1. WYO4 in Cmmm, No. 65: r2SCAN+U and HSE06 high-frequency dielectric constant ε∞ 4.47, ionic contribution to the dielectric constant 40.7, refractive index n 2.11, optical anisotropy Δn 0.283, reflectivity below the band gap 0.128, clamped-ion polarisability 10.0 Å³ per formula unit
2. PuEuF6 in R-3m, No. 166: r2SCAN+U unscreened free-carrier plasma energy ħω_p 0.50 eV, lowest plasmon energy ħω_pl 0.37 eV, interband absorption edge 9.48 eV, transparency bandwidth above the plasmon resonance 9.11 eV, fraction of incident sunlight absorbed by an opaque specimen 97 %, luminous transmittance T_lum for a 10 nm thin film 97 %
3. PtW in P4/nmm, No. 129: HSEsol bulk modulus B0 320 GPa
4. AgInH2P2O8 in P2_1/c, No. 14: DFT (r2SCAN) conduction-band density-of-states effective mass 0.49 mₑ, Nc at 300 K 8.5e+18 per cm³, energy distance from the lowest conduction band to the next 0.55 eV, hole DOS effective mass 23 mₑ, Nv at 300 K 2.7e+21 per cm³, energy spacing of the two uppermost valence bands 0.00 eV